DFT results

Cu3Mo4O12 [R-3] | r2SCAN+U | electron effective mass for density of states calculations: 0.84 m_e | effective conduction band density of states (300 K): 1.9e+19 per cm³ | energy separation to the next conduction band of the same spin: 0.32 eV | energy separation to the opposite-spin conduction band minimum: 0.83 eV | effective mass of holes: 0.71 m_e | mdh*: 2.5 m_e
Na2NiSe2 [Cmc21] | r2SCAN meta-GGA | electron effective mass for density of states calculations: 2.8 m_e | effective conduction band density of states (300 K): 1.2e+20 per cm³ | gap to the next-higher conduction band: 0.14 eV | effective mass of holes: 2.5 m_e | mdh*: 2.9 m_e | Nv at 300 K: 1.3e+20 per cm³
Li6NpO6 [R-3m] | r2SCAN meta-GGA | electron effective mass for density of states calculations: 49 m_e | effective conduction band density of states (300 K): 8.5e+21 per cm³ | energy separation to the next conduction band of the same spin: 0.00 eV | mdh*: 39 m_e | Nv at 300 K: 6.1e+21 per cm³ | splitting between the top valence band and the next same-spin band: 0.73 eV
Ag2CdSiTeSe3 [Cm, No. 8] | r2SCAN+rVV10 | electron effective mass for density of states calculations: 0.12 m_e | effective conduction band density of states (300 K): 1.1e+18 per cm³ | gap to the next-higher conduction band: 1.45 eV | effective mass of holes: 0.82 m_e | mdh*: 2.2 m_e | Nv at 300 K: 8.2e+19 per cm³
Tl4La3CeSe8 [R-3m, No. 166] | r2SCAN+rVV10 | electron effective mass for density of states calculations: 7.1 m_e | effective conduction band density of states (300 K): 4.7e+20 per cm³ | energy separation to the next conduction band of the same spin: 0.00 eV | energy separation to the opposite-spin conduction band minimum: 0.32 eV | mdh*: 16 m_e | Nv at 300 K: 1.7e+21 per cm³
Ca4AsTe2Br [P2/m] | r2SCAN+rVV10 | electron effective mass for density of states calculations: 0.53 m_e | effective conduction band density of states (300 K): 9.6e+18 per cm³ | gap to the next-higher conduction band: 0.01 eV | effective mass of holes: 0.58 m_e | mdh*: 0.82 m_e | Nv at 300 K: 1.9e+19 per cm³
CuC10N2H8Cl4 [P-1, No. 2] | r2SCAN+rVV10 | electron effective mass for density of states calculations: 19 m_e | effective conduction band density of states (300 K): 2.1e+21 per cm³ | energy separation to the next conduction band of the same spin: 1.24 eV | effective mass of holes: 40 m_e | mdh*: 12 m_e | Nv at 300 K: 1.1e+21 per cm³
C17H19ClN2O [P-1] | r2SCAN+rVV10 | electron effective mass for density of states calculations: 7.3 m_e | effective conduction band density of states (300 K): 5e+20 per cm³ | gap to the next-higher conduction band: 0.16 eV | effective mass of holes: 32 m_e | mdh*: 11 m_e | Nv at 300 K: 9.8e+20 per cm³
ordered K1.5Li0.5PdO3 [C2/m, No. 12] | r2SCAN meta-GGA | electron effective mass for density of states calculations: 6.6 m_e | effective conduction band density of states (300 K): 4.3e+20 per cm³ | gap to the next-higher conduction band: 0.17 eV | effective mass of holes: 2.3 m_e | mdh*: 4.0 m_e | Nv at 300 K: 2e+20 per cm³
SrHfS3 [Pmc21] | r2SCAN meta-GGA | electron effective mass for density of states calculations: 0.82 m_e | effective conduction band density of states (300 K): 1.9e+19 per cm³ | gap to the next-higher conduction band: 0.00 eV | effective mass of holes: 0.57 m_e | mdh*: 1.7 m_e | Nv at 300 K: 5.6e+19 per cm³
FrGeCl3 [R3m, No. 160] | r2SCAN+rVV10 | electron effective mass for density of states calculations: 1.1 m_e | effective conduction band density of states (300 K): 3.1e+19 per cm³ | gap to the next-higher conduction band: 0.00 eV | effective mass of holes: 0.28 m_e | mdh*: 0.27 m_e | Nv at 300 K: 3.5e+18 per cm³
Tl2ThSnS4 [P2/m, No. 10] | r2SCAN+rVV10 | electron effective mass for density of states calculations: 0.44 m_e | effective conduction band density of states (300 K): 7.3e+18 per cm³ | gap to the next-higher conduction band: 0.11 eV | effective mass of holes: 0.35 m_e | mdh*: 0.45 m_e | Nv at 300 K: 7.7e+18 per cm³